DFT results

We ran r²SCAN on ilmenite-type sodium niobate and found that its cell volume (hexagonal axes) is 384.1 Å³ and its number of formula units Z is 6.
We ran PBEsol on orthorhombic Ni4Mg3Ca3O12 [Cmmm, No. 65] and found that its cell volume is 477.0 Å³ and its number of formula units Z is 2.
When tetragonal OsSc2In3 [P4/mmm, No. 123] is calculated with PBEsol, the cell volume (6 atoms) is 129.1 Å³.
We ran GAM on orthorhombic Y2Se2Te [Immm, No. 71] and found that its cell volume (10 atoms) is 338.1 Å³ and its volume per atom is 33.81 Å³.
We ran HSE06+D3(BJ) on monoclinic Ga2S5 [C2/m, No. 12] and found that its cell volume is 284.1 Å³, its number of formula units Z is 2 and its volume per atom is 20.29 Å³.
We ran r²SCAN on trigonal BiIn2NiPd [P3m1, No. 156] and found that its cell volume is 103.3 Å³ and its number of formula units Z is 1.
We ran r²SCAN0 on HoRh [Pm-3m] and found that its cell volume is 38.50 Å³, its number of atoms in the cell is 2 and its volume per atom is 19.25 Å³.
When Cs2LiIrBr6 [P-3m1] is calculated with PBEsol, the cell volume is 306.6 Å³ and the number of formula units Z is 1.